Within PBEsol, Cd₄Rb₃CsO₂Te₄ (P1) is found to have a unit cell volume of 429.7 Å³ and a number of formula units Z of 1.
Within HSE06+D3, SnZrS₃ (Pnma) is found to have a unit cell volume of 450.8 Å³, a number of atoms in the cell of 20 and a volume per atom of 22.54 Å³.
Within r²SCAN, Ga (Cmce) is found to have a unit cell volume of 153.5 Å³ and a number of atoms in the cell of 8.
Within PBEsol, CuBe₂H₆ (C222) is found to have a unit cell volume of 138.8 Å³ and a number of formula units Z of 2.
Within PBE, potassium hexachloropalladate(IV) (K₂PdCl₆) (I4/m) is found to have a unit cell volume of 498.8 Å³, a number of formula units Z of 2 and a volume per atom of 27.71 Å³.
Within GAM, CuPb₂O₂ClBr (I4mm) is found to have a unit cell volume (14 atoms) of 299.0 Å³ and a volume per atom of 21.36 Å³.
Rh8Zn5B4 (Cmmm) was studied in r²SCAN, where its unit cell volume equals 405.6 Å³ and its number of formula units Z equals 2.
Within WC, Ni₂CoTiSi₄ (Pm) is found to have a unit cell volume (8 atoms) of 101.1 Å³.
Al₃GaIn₄Sb₈ (I-4m2) was studied in PET-MAD-S 1.6+D3(BJ) (machine-learned potential), where its unit cell volume equals 1009 Å³ and its number of formula units Z equals 2.
Within LDA, In₂TeP (Imma) is found to have a unit cell volume (16 atoms) of 408.2 Å³ and a volume per atom of 25.51 Å³.
Within r²SCAN+D4, Al₂Hg₃S₄ (C2/m) is found to have a unit cell volume of 429.1 Å³, a number of atoms in the cell of 18 and a volume per atom of 23.84 Å³.
Within GFN1-xTB (tight binding), AuB₃P₃ (Pm) is found to have a unit cell volume (7 atoms) of 120.2 Å³.
SnCl4 (P2/c) was studied in PBE+D3(BJ) (remark: doubtful), where its unit cell volume (Z = 2) equals 272.1 Å³.
nickel tantalate (NiTa₂O₆) (P4₂/mnm) was studied in HSE12, where its unit cell volume (18 atoms) equals 202.6 Å³.
Within HSE12s, CaSr₃Br₈ (I4/mmm) is found to have a unit cell volume of 789.3 Å³, a number of formula units Z of 2 and a volume per atom of 32.89 Å³.
Within HSE06, MoTa₂ (P-3m1) is found to have a unit cell volume of 102.3 Å³ and a number of formula units Z of 2.
Within r²SCAN, Fe₄GeBAs (P4/mbm) is found to have a unit cell volume (Z = 4) of 339.9 Å³.
Within r²SCAN, RuTa₂Ti (I4/mmm) is found to have a unit cell volume (Z = 4) of 261.9 Å³.
Al₂MgSc₃ (P4/mmm) was studied in r²SCAN, where its unit cell volume (Z = 1) equals 122.6 Å³.
La2PbTiO6 (R3) was studied in LAK, where its unit cell volume (hexagonal axes, 30 atoms) equals 479.3 Å³.
Zr₂TaTe₆ (P-3m1) was studied in r²SCAN+rVV10, where its unit cell volume equals 265.6 Å³, its number of atoms in the cell equals 9 and its volume per atom equals 29.51 Å³.
Within r²SCAN, Ti₄CaO₉ (P4/n) is found to have a unit cell volume (28 atoms) of 340.8 Å³.
TiLi₂As₂ (P-3m1) was studied in r²SCAN+rVV10, where its unit cell volume (5 atoms) equals 84.45 Å³.
AgCO3 (R-3c) was studied in PBEsol, where its unit cell volume (hexagonal axes) equals 336.7 Å³ and its number of formula units Z equals 6.